Simulation summary

## Sc3ZnC (space group Pm-3m)
DFT-r2SCAN results
mass density: 3.89 g/cm3
decomposition energy ΔE_d (compound minus competing phases): 9 meV atom⁻¹
atomization energy per atom: 4.75 eV per atom
Fermi-level density of states: 0.59 per eV per atom

## BaZnP2O7 (barium zinc diphosphate) (space group P-1, #2)
r²SCAN+D4 results
static k value: 8.7